Simulation summary

Compound  Symmetry  Theory  Result
In₄AlGaAs₂Sb₄  #21  PET-OMAD-S (machine-learned potential)  unit cell volume (Z = 2) 573.7 Å³
yellow-phase CsSnI₃  -  HSE06  unit cell volume (Z = 4) 918.2 Å³; volume per atom 45.91 Å³
MgSO₄·H₂O  #15  r²SCAN+rVV10  unit cell volume (36 atoms) 348.8 Å³; volume per atom 9.690 Å³
Rb₃K₃Cu₂O₂  #115  AM05  unit cell volume 315.8 Å³; number of formula units Z 1